Simulation summary

Sc₃SbSe₆ [#12] / HSE06 hybrid DFT / unit cell volume (20 atoms) 516.6 Å³
Ga₂Fe₆B [#225] / r2SCAN meta-GGA / volume of the unit cell 423.4 Å³ / number of atoms in the cell 36
PdN₂F₃ [#12] / r2SCAN+rVV10 / volume of the unit cell (Z = 4) 346.1 Å³
Zn₂Cd₂MgO₅ [#1] / r2SCAN meta-GGA / cell volume 134.5 Å³ / number of formula units Z 1
PtCd5 [P-6m2] / r2SCAN-L / unit cell volume 122.9 Å³ / number of formula units Z 1
ZnTe / DFT (PBEsol) / unit-cell volume (8 atoms) 223.4 Å³
InTi₂N [#160] / OFR2 / volume of the conventional unit cell (hexagonal axes) 169.6 Å³ / number of formula units Z 3
Sr₂TeF₂ [#139] / DFT (PBEsol) / unit cell volume (10 atoms) 222.5 Å³
orthorhombic FeGdO₃ / r2SCAN+U / unit cell volume 230.8 Å³ / number of formula units Z 4
GaZn₂SrSi [#107] / PET-OMat-S (machine-learned potential) / volume of the conventional unit cell (10 atoms) 200.1 Å³ / volume per atom 20.01 Å³
NiPd₃Fe₂ [#12] / r2SCAN meta-GGA / unit cell volume (Z = 2) 162.0 Å³ / volume per atom 13.50 Å³
Zn₂Cu₉Ge [#123] / HSE06 hybrid DFT / conventional cell volume (12 atoms) 150.6 Å³ / volume per atom 12.55 Å³